LiSb2SnTl (P-4m2) was studied in PET-OMat-S (machine-learned potential), where its unit cell volume equals 182.1 Å³, its number of formula units Z equals 1 and its volume per atom equals 36.42 Å³.
Cd3Zr (I4/mmm) was studied in r2SCAN, where its unit cell volume equals 337.2 Å³ and its number of atoms in the cell equals 16.
Within r2SCAN, Au3Ho3Sb4 (I-43d) is found to have a unit cell volume (Z = 4) of 958.4 Å³ and a volume per atom of 23.96 Å³.
PdPt4Ru (P4/mmm) was studied in N12, where its unit cell volume equals 88.60 Å³ and its number of atoms in the cell equals 6.
Co3Pt (R-3m) was studied in r2SCAN, where its unit cell volume (hexagonal axes) equals 432.4 Å³ and its number of formula units Z equals 9.
Cd2Pt (Fm-3m) was studied in PBE, where its unit cell volume (12 atoms) equals 268.0 Å³ and its volume per atom equals 22.33 Å³.
C3V2W2 (C2/m) was studied in PET-OMat-S (machine-learned potential), where its unit cell volume (Z = 2) equals 149.5 Å³.
Within SevenNet-0 (machine-learned potential), MoTi (Cmmm) is found to have a unit cell volume (4 atoms) of 64.22 Å³.